Computed values

Compound, Symmetry, Functional, Result
CuSe3Br, Pmna, rev-vdW-DF2, volume of the unit cell (20 atoms) 499.8 Å³
Bi2La3Se, P-3m1, r2SCAN+rVV10, volume of the unit cell (Z = 1) 200.9 Å³; volume per atom 33.48 Å³
LiRbS, P63/mmc, DFT (PBE), volume of the unit cell 153.4 Å³; number of atoms in the cell 6; volume per atom 25.57 Å³
LaNiC2, Amm2, r2SCAN meta-GGA, volume of the unit cell (8 atoms) 111.3 Å³
Pt5Sc6Ge, P2/m, r2SCAN meta-GGA, volume of the unit cell 214.7 Å³; number of atoms in the cell 12; volume per atom 17.89 Å³
Mn2CsO3, C2221, r2SCAN+U, volume of the unit cell 481.0 Å³; number of atoms in the cell 24
AuAgLa4Li2O4Se4, I-42m, HSE06 hybrid DFT, volume of the unit cell (32 atoms) 620.3 Å³; volume per atom 19.38 Å³
Eu4CaN3, R3m, r2SCAN meta-GGA, volume of the unit cell (hexagonal axes) 541.2 Å³; number of atoms in the cell 24
CuSrTe2Se4, I-42m, r2SCAN+rVV10, volume of the unit cell (Z = 2) 416.6 Å³
NpGa6, P4bm, r2SCAN meta-GGA, volume of the unit cell 271.6 Å³; number of atoms in the cell 14; volume per atom 19.40 Å³
OsRe7, P-6m2, DFT (PBEsol), volume of the unit cell 115.7 Å³; number of formula units Z 1
Pd2RbF5, Imma, r2SCAN meta-GGA, volume of the unit cell 519.7 Å³; number of formula units Z 4; volume per atom 16.24 Å³
Sn2Pb2Se3Te, Cm, MACE-MPA-0 (machine-learned potential), volume of the unit cell 486.0 Å³; number of formula units Z 2; volume per atom 30.37 Å³
Sn3LaAs4, R-3m, r2SCAN meta-GGA, volume of the unit cell (hexagonal axes) 611.3 Å³; number of formula units Z 3
tungstia, Cc, HSE06 hybrid DFT, volume of the unit cell (Z = 8) 536.3 Å³
Li2KRbO2, P4/nmm, r2SCAN meta-GGA, volume of the unit cell 171.6 Å³; number of formula units Z 2
In2La2BaSe7, Pbam, DFT (PBEsol), volume of the unit cell 642.2 Å³; number of formula units Z 2
silver orthothiophosphate, Pmn21, HSE06 hybrid DFT, volume of the unit cell (16 atoms) 351.8 Å³; volume per atom 21.99 Å³
Ir2TbB2, Fddd, r2SCAN meta-GGA, volume of the unit cell 585.5 Å³; number of atoms in the cell 40
Rh3La2Ge, R-3m, DFT (PBEsol), "volume of the unit cell (hexagonal axes, Z = 3) 330.8 Å³"
HfZr3C4, P4/mmm, PET-MAD-S 1.6 (machine-learned potential), volume of the unit cell 104.0 Å³; number of formula units Z 1; volume per atom 13.01 Å³
KMgSbCl6, P312, DFT (PBEsol), volume of the unit cell 264.5 Å³; number of atoms in the cell 9
Pd2ThGe2, I4/mmm, r2SCAN meta-GGA, volume of the unit cell (Z = 2) 189.4 Å³
Al2In2P3As, Amm2, DFT (PBEsol), volume of the unit cell 373.7 Å³; number of formula units Z 2
SnPu3Rb3Se8, R-3m, r2SCAN+rVV10, volume of the unit cell (hexagonal axes) 1477 Å³; number of atoms in the cell 45; volume per atom 32.83 Å³
AgPd2RhSc4, R-3m, SevenNet-0 (machine-learned potential), "volume of the unit cell (hexagonal axes, 24 atoms) 441.6 Å³"
AlInSb2, P-4m2, HSE06 hybrid DFT, volume of the unit cell (4 atoms) 128.1 Å³
GeTi2SnS6, P4/mmm, PET-OMAD-S (machine-learned potential), volume of the unit cell 201.8 Å³; number of atoms in the cell 10
dicalcium stannate, Pbam, r2SCAN meta-GGA, volume of the unit cell (Z = 2) 182.3 Å³; volume per atom 13.02 Å³
pyrite-type GeN2, -, DFT (PBEsol), volume of the unit cell 102.8 Å³; number of formula units Z 4
Zn2HgMg2Se5, I-4m2, r2SCAN+rVV10, volume of the unit cell 502.0 Å³; number of formula units Z 2
BaAgVF7, C2, PBE+U, volume of the unit cell (Z = 4) 629.6 Å³